DFT results

| formula | space group | theory | result |
|---|---|---|---|
| C13H16F3NO | P-1, #2 | r2SCAN+rVV10 | mean atomic volume 9.2 Å3/atom |
| Cl6Cs3InK2 | C2/m, #12 | r2SCAN+rVV10 | electron effective mass along the b axis 0.55 m₀; electron m* (∥ c) 0.70 m₀; m_e* (⊥ bc) 6.8 m₀ |